Computed values

We ran PBEsol, harmonic on TlCuBe2Te4 (I-4) and found that its upper edge divided by lower edge of the lowest-frequency gap in the PBEsol phonon spectrum (1 if none) is 2.31, its ZPE (PBEsol) is 34.9 meV per atom and its vibrational contribution to the entropy at T = 298 K from DFT-PBEsol is 292.0 J/(mol K).